DFT results

Within r2SCAN, BaTi(AsO₄)₂ (P3̄, no. 147) is found to have a modulus of elasticity in shear of 33.1 GPa, a Young's modulus of 79.6 GPa, a Poisson's ratio ν of 0.20, a density ρ of 4.45 g/cm3, an inverse volume compressibility of 44.5 GPa and an AU of 0.54.
Ca₂Ir₃Al (P6₃/mmc, no. 194) was studied in r2SCAN, where its modulus of elasticity in shear equals 46.1 GPa, its Young's modulus equals 124 GPa, its Poisson's ratio ν equals 0.35, its density ρ equals 10.7 g/cm3, its inverse volume compressibility equals 138 GPa and its AU equals 0.39.
When Ga2Te3 (zinc blende, F-43m) is measured, the density is 5.57 g/cm³. Ga₂Te₃ (Cc, no. 9) was studied in r2SCAN+rVV10, where its modulus of elasticity in shear equals 19.8 GPa, its Young's modulus equals 49.0 GPa, its Poisson's ratio ν equals 0.24, its density ρ equals 5.56 g/cm3, its inverse volume compressibility equals 30.6 GPa and its AU equals 0.86.
Within r2SCAN+U, MnCrTi₃(PO₄)₆ (P1, no. 1) is found to have a modulus of elasticity in shear of 51.2 GPa, a Young's modulus of 133 GPa, a Poisson's ratio ν of 0.30, a density ρ of 3.09 g/cm3, an inverse volume compressibility of 110 GPa and an AU of 0.51.
Within r2SCAN, Fe₂Pd₆Zn (Fmmm, no. 69) is found to have a modulus of elasticity in shear of 48.5 GPa, a Young's modulus of 133 GPa, a Poisson's ratio ν of 0.37, a density ρ of 10.5 g/cm3, an inverse volume compressibility of 169 GPa and an AU of 3.0.
C14H26NiO6 (P-1) was studied in r2SCAN+rVV10, where its modulus of elasticity in shear equals 6.9 GPa, its Young's modulus equals 17.5 GPa, its Poisson's ratio ν equals 0.28, its density ρ equals 1.53 g/cm3, its inverse volume compressibility equals 12.9 GPa and its AU equals 2.6.
Within r2SCAN+rVV10, Ba₂NiRhBi₄ (Amm2, no. 38) is found to have a modulus of elasticity in shear of 24.8 GPa, a Young's modulus of 64.9 GPa, a Poisson's ratio ν of 0.31, a density ρ of 9.11 g/cm3, an inverse volume compressibility of 56.9 GPa and an AU of 0.05.
Within r2SCAN+rVV10, MgSb2O4 (P42/mbc) is found to have a modulus of elasticity in shear of 23 GPa and a Young's modulus of 61 GPa.
ScTiAs (P4/nmm, no. 129) was studied in r2SCAN+rVV10, where its modulus of elasticity in shear equals 70 GPa and its Young's modulus equals 175 GPa.
CaCuSn (Imm2, no. 44) was studied in r2SCAN, where its modulus of elasticity in shear equals 37.9 GPa, its Young's modulus equals 94.0 GPa, its Poisson's ratio ν equals 0.24, its density ρ equals 5.56 g/cm3, its inverse volume compressibility equals 59.8 GPa and its AU equals 0.17.
Mn₆GaGe (P6̄m2, no. 187) was studied in r2SCAN, where its modulus of elasticity in shear equals 64 GPa.
Within r2SCAN+rVV10, NaCaTmS₃ (C2/m, no. 12) is found to have a modulus of elasticity in shear of 41 GPa and a Young's modulus of 100 GPa.